DFT results

## PtMnTe₄ (P2/m)
vdW-DF-cx results
remark: not the ground state; doubtful: it includes the strain energy of another functional's geometry
E_f: -0.18 eV atom⁻¹